UTeBr (space group Pmmn) by r²SCAN+rVV10 => electron effective mass along the a axis 1.2 m0, effective mass of electrons along the crystallographic b axis 1.3 m0, effective mass of electrons along the crystallographic c axis 1.7 m0
LaLuCu$_2$O$_2$S$_2$ (space group P4mm, tetragonal) by DFT (r2SCAN) => m$_e$* (∥ ab) 0.31 m0, effective mass of electrons along the crystallographic c axis 0.69 m0
Ba3Sc4O9 (space group R-3) by DFT (r2SCAN) => m$_e$* (∥ ab) 3.0 m0, effective mass of electrons along the crystallographic c axis 1.6 m0
Rb$_3$Ac$_3$PuO$_8$ (space group R-3m, rhombohedral) by DFT (r2SCAN) => m$_e$* (∥ ab) 6.8 m0, effective mass of electrons along the crystallographic c axis 30 m0
Na$_2$H$_2$Te (space group C2/c, monoclinic) by DFT (r2SCAN) => m$_e$* (2° from c*) 0.31 m0, effective mass of electrons along the crystallographic b axis 0.33 m0, effective electron mass at 2° to the a direction 0.49 m0
LiHg$_2$Cl$_5$ (space group P1, triclinic) by r²SCAN+rVV10 => effective mass of electrons at an angle of 25° to [11−1] 0.62 m0, effective mass of electrons at an angle of 8° to [1−10] 0.72 m0, electron effective mass at 20° from the c axis 1.0 m0
YAlO$_3$ (space group Cmcm, orthorhombic) by DFT (r2SCAN) => effective mass of electrons along the crystallographic b axis 0.44 m0, electron effective mass along the a axis 0.44 m0, effective mass of electrons along the crystallographic c axis 0.48 m0
SmHS (space group P-6m2) by DFT (r2SCAN) => m$_e$* (∥ ab) 0.26 m0, effective mass of electrons along the crystallographic c axis 0.50 m0
C$_{10}$H$_8$Br$_2$N$_2$Pb (space group C2/c, monoclinic) by r²SCAN+rVV10 => effective mass of electrons along the crystallographic c axis 1.1 m0, electron effective mass m* parallel to the reciprocal axis a* 5.5 m0, effective mass of electrons along the crystallographic b axis 6.2 m0
KNaTlF$_5$ (space group C2/c, monoclinic) by DFT (r2SCAN) => electron effective mass at 9° from the c axis 0.75 m0, electron effective mass at 9° from the normal to the bc plane 0.91 m0, effective mass of electrons along the crystallographic b axis 0.94 m0
LiCr$_2$TiO$_6$ (space group P1, triclinic) by r²SCAN+U => effective mass of electrons at an angle of 12° to [011] 5.3 m0, effective mass of electrons at an angle of 18° to [01−1] 9.4 m0, electron effective mass at 12° from the normal to the bc plane 16 m0
K(H$_2$SO$_4$)(HSO$_4$) (space group P2$_1$/c, monoclinic) by DFT (r2SCAN) => conduction-band effective mass normal to the (001) plane 0.55 m0, effective mass of electrons along the crystallographic b axis 0.58 m0, electron effective mass along the a axis 0.60 m0
FrBiPo$_2$ (space group R-3m, rhombohedral) by r²SCAN+rVV10 => m$_e$* (∥ ab) 0.072 m0, effective mass of electrons along the crystallographic c axis 0.47 m0
Cs$_2$PdBr$_4$ (space group P4/mmm, tetragonal) by r²SCAN+rVV10 => m$_e$* (∥ ab) 0.74 m0, effective mass of electrons along the crystallographic c axis 30 m0
Ra$_2$AgF$_6$ (space group Cmce, orthorhombic) by DFT (r2SCAN) => effective mass of electrons along the crystallographic b axis 3.1 m0, effective mass of electrons along the crystallographic c axis 3.8 m0
Ba$_2$AlWO$_6$ (space group I4/mmm, tetragonal) by r²SCAN+U => m$_e$* (∥ ab) 1.6 m0, effective mass of electrons along the crystallographic c axis 0.88 m0
LaY$_3$O$_6$ (space group C2, monoclinic) by DFT (r2SCAN) => electron effective mass at 11° from the c axis 0.64 m0, effective mass of electrons along the crystallographic b axis 0.64 m0, electron effective mass at 11° from the normal to the bc plane 0.67 m0
C$_{16}$H$_{12}$N$_2$O$_4$S (space group P-1, triclinic) by r²SCAN+rVV10 => effective mass of electrons at an angle of 14° to [1−11] 1.4 m0, effective mass of electrons at an angle of 10° to [011] 2.5 m0, electron effective mass at 26° from the normal to the bc plane 3.8 m0
KReH$_2$Cl$_8$ (space group P-1, triclinic) by r²SCAN+rVV10 => effective mass of electrons at an angle of 10° to [101] 3.2 m0, electron effective mass at 25° from the normal to the bc plane 4.2 m0
Mn$_3$Ti$_3$Te$_2$O$_{16}$ (space group Cm, monoclinic) by r²SCAN+U => electron effective mass along the a axis 3.5 m0, effective mass of electrons along the crystallographic b axis 6.1 m0, conduction-band effective mass normal to the (001) plane 27 m0
BaGdCuSe$_2$S (space group Cmcm, orthorhombic) by r²SCAN+rVV10 => electron effective mass along the a axis 0.36 m0, effective mass of electrons along the crystallographic b axis 0.69 m0, effective mass of electrons along the crystallographic c axis 0.88 m0
CH$_3$N$_5$OZn (space group Pbcm, orthorhombic) by r²SCAN+rVV10 => effective mass of electrons along the crystallographic c axis 2.4 m0, electron effective mass along the a axis 3.4 m0, effective mass of electrons along the crystallographic b axis 3.7 m0
C$_{18}$H$_{20}$Cu$_2$I$_2$N$_2$O$_4$S$_2$ (space group P-1, triclinic) by r²SCAN+rVV10 => electron effective mass along the a axis 2.5 m0